DFT results

crystal; symmetry; theory; C_V at 50 K [J/(mol K)]; C_V at 100 K [J/(mol K)]; C_V at 200 K [J/(mol K)]; C_V at 298 K [J/(mol K)]; C_V at 600 K [J/(mol K)]; C_V at 1000 K [J/(mol K)]; expt.
monoclinic CrRhBr6; C2; r2SCAN+U+rVV10; 70.4; 134.4; 177.6; 188.8; 196.8; 198.4; -
monoclinic Sr3CaIr2O9; P2_1/c; r²SCAN; 60; 146; 252; 303; 352; 366; -
ε-VO(PO4); Cc; r²SCAN; 14.0; 41.3; 84.7; 112.0; 149.8; 164.5; -
CuNiP2O7; C2; r2SCAN+U; 30; 75; 141; 180; 238; 258; -
cubic AgIn5O8; F-43m; r²SCAN; 62; 130; 234; 286; 330; 342; -
monoclinic Cr3Sn2Se8; C2/m; r²SCAN; 107; 220; 290; 308; 320; 322; -
WO3; P212121; r²SCAN; 10.8; 30.4; 57.6; 72.4; 90.0; 96.0; WO3 (α): heat capacity = 72.8 J/(mol K) (298 K)
Na5TlF8; I-4; r²SCAN; 64; 169; 279; 314; 340; 346; -
NiVO3; P-1; r2SCAN+U; 7.0; 30.5; 71.5; 93.0; 115.0; 121.0; -
orthorhombic zirconium tungstate (ZrW2O8); Pmn2_1; r²SCAN; 51; 104; 170; 204; 249; 264; ZrW2O8 (α, P213): heat capacity = 207.01 J/(mol K) (298.15 K)
monoclinic potassium hexafluorohafnate (K2HfF6); C2/c; r²SCAN; 45.9; 103.5; 169.2; 194.4; 216.0; 221.4; -
monoclinic RbNb2PS10; Pc; r²SCAN; 81; 162; 259; 300; 335; 344; -
orthorhombic Ba2Bi2O7; Imma; r²SCAN; 57; 120; 196; 230; 262; 270; -
monoclinic cadmium tetraphosphide (CdP4); P2_1/c; r²SCAN; 28.5; 56.5; 92.0; 107.0; 120.0; 123.0; -
PbPa2O6; P-3m1; r²SCAN; 45.0; 93.6; 156.6; 186.3; 213.3; 220.5; -
cotunnite-type calcium hydride (CaH2); -; r²SCAN; 5.1; 15.0; 26.4; 37.8; 59.4; 68.4; heat capacity = 41 J/(mol K) (single crystal, 298 K)
cubic AuIn5S8; F-43m; r²SCAN; 105; 204; 295; 322; 342; 347; -
rhombohedral lanthanum lutetium oxide (LaLuO3); R-3; r²SCAN; 23.0; 52.0; 89.0; 105.0; 119.0; 122.5; -
NaCrGe2O6 pyroxene; -; r2SCAN+U; 22; 72; 143; 182; 226; 240; -
tetragonal La2InGe2; P4/mbm; r²SCAN; 62.0; 101.0; 118.0; 121.5; 124.0; 124.5; -
rhombohedral MgCr2SnSe6; R3; r²SCAN; 71; 159; 219; 235; 246; 248; -
monoclinic Cu2MnSnTe3S; Cm; r2SCAN+rVV10; 81.6; 142.4; 180.8; 190.4; 196.8; 198.4; -
monoclinic LaY3Sc4O12; Pm; r²SCAN; 52; 156; 316; 396; 468; 488; -
PaPt5; F-43m; r²SCAN; 79.8; 120.0; 140.4; 145.2; 148.8; 149.4; -